DFT results

compound & space group & system & theory & remark & lower limit of the stable charge-state range [e] \\
\hline
HfSiO4 & I41/amd & N on O's site & hybrid DFT (HSE06) & shallow levels aren't counted & -1 \\